Calculated properties

| compound | symmetry | system | theory | remark | result |
|---|---|---|---|---|---|
| bismuth scandium oxide (BiScO3) | C2/c | N substitutional on O, site 8f at 0.16 0.46 0.37 | r2SCAN with HSE06 band edges | - | PL FWHM (300 K, electron capture, initial charge 0) 0.55 eV |
| PtGe2(101)/ScPdSb(100) stack | - | - | r2SCAN+rVV10 | this method failed a lab check: work of separation | W_sep 2.07 J/m^2 |
| C14H12O8S | P-1 | - | r2SCAN+rVV10 | - | Bader volume averaged over C sites 8.0 Å3; Bader volume averaged over H sites 5.8 Å3; Bader volume averaged over O sites 14.6 Å3; Bader volume averaged over S sites 12.9 Å3 |
| Mg2PdSn2 | C2/m | - | DFT (r2SCAN) | - | shortest Pd–Sn bond length 2.70 Å; shortest Mg–Pd bond length 2.81 Å; shortest Mg–Sn bond length 2.83 Å |
| Nb3Mn5Co3Zn | P3m1 | -0.75% uniaxial strain along [0001] | DFT (r2SCAN) | doubtful | magnetic moment per atom 0.19 μ_B/atom |
| Rb2BeGeO4 | Fddd | - | DFT (r2SCAN) | - | electronic band gap at the r2SCAN level without SOC 4.37 eV |
| Co8Zn | I4/mmm | - | r2SCAN + spin-orbit coupling | - | net spin magnetization 1.68 T |
| Zr4PdGa | I422 | - | DFT (r2SCAN) | - | D(EF) 1.01 per eV per atom |
| Nb2FeCo | Fm-3m | - | DFT (r2SCAN) | - | magnetic moment per atom 0.76 μ_B/atom |
| ZrGeTe4 | Cmc2_1 | - | r2SCAN+rVV10 and r2SCAN | - | largest thickness-shear coupling k² 3.1 %; thin-film piezo coefficient e31f (max.) 0.19 C/m²; maximum energy harvesting figure of merit 0.3 GPa |
| VGe2 | Fddd | - | DFT (r2SCAN) | - | Bader volume averaged over V sites 10.4 Å3; Bader volume averaged over Ge sites 18.3 Å3 |
| NbNiB | P-62m | - | DFT (r2SCAN) | doubtful | ρ(300 K) 100.3 μΩ·cm |
| Bi2ZnVO6 | Cm | - | r2SCAN+U | - | occupation n_6s per Bi atom 1.7; barycentre of the filled part of the Bi 6s band referenced to the valence band edge Ev -9.29 eV; occupation n_6p per Bi atom 1.4; barycentre of the filled part of the Bi 6p band referenced to the valence band edge Ev -4.49 eV; occupation n_3d per Zn atom 9.9; barycentre of the filled part of the Zn 3d band referenced to the valence band edge Ev -5.36 eV |
| Ca3Sc2NpN6 | C2/m | - | DFT (r2SCAN) | - | me* 2.60 m₀ |
| Ni3ZnB | Pmma | - | DFT (r2SCAN) | - | real part of the dielectric constant at a wavelength of 633 nm -4.1; imaginary relative permittivity (2nk) at 633 nm 20 |
| Ti2V2C3 | R3m | at 12 GPa | DFT (PBEsol) | - | D(E) averaged from about 0.2 eV below to about 0.2 eV above EF 0.460 states/eV per atom |